Computed values

Compound	Space group	System	Method	Remark	Result
Ge₂Sn₁₇	P1	no spin	DFT-r2SCAN	-	D_calc 5.30 g/cm3
MoBr3	P63/mcm	-	Boltzmann equation in r2SCAN+U+rVV10	without scattering by spins	r2SCAN+U BTE phonon thermal conductivity κph in the direction of poorest heat conduction at 300 K 0.56 W/m-K; lattice thermal conductivity anisotropy κ_max/κ_min at 300 K (r2SCAN+U, BTE) 19.23; isotropic average of κph (300 K, r²SCAN+U including dispersion interactions) 3.99 W/m-K
CuHf₂Zn₆	P3̄m1	-	DFT-r2SCAN	-	B0 117 GPa
B₄CaHfRu₆	Pmmm	-	DFT-r2SCAN	-	DOS at EF with SOC 0.58 per eV per atom; cohesive energy including spin-orbit coupling 6.20 eV per atom
EuLu₂O₄	Pnma	-	DFT-r2SCAN	-	me* 0.75 m_0
Ra(BF4)Cl	Pmn21	-	DFT-r2SCAN	-	E above hull 0.0 meV atom⁻¹; cohesive energy Ec 5.15 eV per atom; D_calc 4.69 g/cm3; formation energy with SOC -3.367 eV per atom
BNbRu(001) surface	Pmma	slab: large	RPBE	-	DFT-RPBE adsorption energy E_ads of H -0.69 eV
As₂BaNa	Pnma	-	r2SCAN+rVV10	-	shortest As–As distance 2.61 Å; dNN(Na–As) 2.86 Å; dNN(Ba–As) 3.35 Å
Pt₂Sn₄Sr₃	C2/m	-	DFT-r2SCAN	-	Pt 5d electron count per atom (filled states) 9.3; occupied Pt 5d band centre relative to EF -3.11 eV; Sn 5s electron count per atom (filled states) 1.6; occupied Sn 5s band centre relative to EF -7.72 eV; Sn 5p electron count per atom (filled states) 3.1; occupied Sn 5p band centre relative to EF -2.82 eV
CsAuSe	Cmcm	-	DFT-PBEsol	-	heat of formation -0.71 eV per atom
interface of MgSe₀.₇₅Te₀.₂₅ with Hg₀.₅₆₂₅Mg₀.₄₃₇₅Se on CdS₀.₄₃₇₅Se₀.₅₆₂₅(001)	-	-	HSE06 + spin-orbit coupling	-	conduction-band offset (Hg₀.₅₆₂₅Mg₀.₄₃₇₅Se minus MgSe₀.₇₅Te₀.₂₅) -1.511 eV; valence-band offset (MgSe₀.₇₅Te₀.₂₅ minus Hg₀.₅₆₂₅Mg₀.₄₃₇₅Se) -0.260 eV; computed energy gap of MgSe₀.₇₅Te₀.₂₅ 2.922 eV; computed energy gap of Hg₀.₅₆₂₅Mg₀.₄₃₇₅Se 1.151 eV
CeCuS₂	P2₁/c	-	DFT-r2SCAN	-	band gap pressure coefficient -24.0 meV/GPa; computed hydrostatic deformation potential of the gap (dE_g/dlnV) 1.74 eV; computed rate of change of the minimum vertical gap with the natural logarithm of volume 0.85 eV; d(log moment)/d(log volume) 0.15; incompressibility K 72.7 GPa
CrFe₃Zr₂	P6₃/mmc	-	r2SCAN + spin-orbit coupling	-	orbital moment of Cr for c-axis magnetisation -0.037 μB; m_orb(Zr) for M ∥ a -0.004 μB; m_orb(Cr) for M ∥ a -0.028 μB
Br₃Hg₃Sb₂Tl	Pbcm	-	r2SCAN+rVV10	-	dNN(Hg–Sb) 2.68 Å; dNN(Hg–Br) 2.89 Å; dNN(Tl–Br) 3.17 Å
sodium telluride (110) deposited on tetragonal barium titanate (110)	-	-	r2SCAN+rVV10	-	work of separation 0.94 J m⁻²; closest atomic contact across the interface 2.18 Å; interface dipole barrier 0.06 eV
Ag₂CdSe₄Si	I4̄2m	-	DFT-PBEsol	-	lowest zone-center optical phonon frequency (negative if imaginary) 26.75 cm-1
BFeNb	P6̄2m	double counting: fixed, bands: r2scan, kelvin: 600	r2SCAN+DMFT at 600 K with a fixed double counting	-	proportion of states on the magnetic ions at the poorer edge of the DMFT band gap, defined as 0 if the gap is absent or set by a broad band 0.00 %
As₂La₄NbTe	P2/m	-	HSE12	-	cell volume per atom 30.8 Å³ per atom
La4Pd3Sn	Pmm2	-	DFT-r2SCAN	-	hyperbolic window width 0.00 eV; mean ε2 over 800–2500 nm (interband only, no Drude term) 31
Al₃LaPdSi₂Y₂	Amm2	-	DFT-r2SCAN	-	rigidity modulus 54 GPa; modulus of elasticity 135 GPa
ReS₂Se₂Sn	P6̄m2	-	rVV10	-	lowest zone-center optical phonon frequency (negative if imaginary) 26.06 cm-1
NbNi₁₄Zn	P4/mmm	-	DFT-r2SCAN	-	saturation magnetisation μ_0M_s 0.46 T; P(EF) -71 %
La₂O₄	C2/m	-	DFT-HSE06	-	ion-clamped dielectric constant 3.81; optical index n 1.95; Δn 0.060; R (below Eg) 0.104; αe 10.7 Å³ per formula unit
AgF₁₂Os₂	P1̄	-	r2SCAN+rVV10	-	exfoliation energy normalised by in-plane area 15.9 meV/Å²; E_exfol/atom 26 meV atom⁻¹; work function of the layer 8.31 eV; net magnetic moment of the monolayer 5 μB per formula unit
iridium(111)/1L-Bi₂Se₃ junction	-	-	r2SCAN+rVV10 with HSE06 band edges	this method failed a lab check: a barrier's change between two contacts, against spectra	Schottky barrier height for holes 1.582 eV
Rh₈V(110) surface	I4/mmm	11.3 Å film	HSEsol	-	mean density of states in a window of roughly ±0.2 eV centred on EF 0.899 states/eV per atom
Sc2NiPd5	Pbam	-	DFT-r2SCAN	-	heat of formation -0.78 eV per atom
Ag₃Ba₂In₅	P4̄m2	-	DFT-r2SCAN	-	ρλ product along the least favorable axis 50.9 ×10⁻¹⁶ Ω m²
CaGa₂Mg₅	Immm	-	DFT-r2SCAN	-	reflectance at 450 nm 69 %; reflectance at 550 nm 67 %; reflectance at 633 nm 67 %; reflectance at 650 nm 67 %
Ni₃Y₂	Immm	-	DFT-r2SCAN	-	Y 4d electron count per atom (filled states) 2.2; occupied Y 4d band centre relative to EF -2.30 eV; Ni 3d electron count per atom (filled states) 8.9; occupied Ni 3d band centre relative to EF -1.90 eV
Ac₃AuPt₈	R3m	-	DFT-r2SCAN	-	heat of formation -0.97 eV per atom
Cs₃HO₄S	P4̄3m	+2% uniaxial strain along [111], other dimensions held	DFT-HSE06	-	me* 0.55 m_0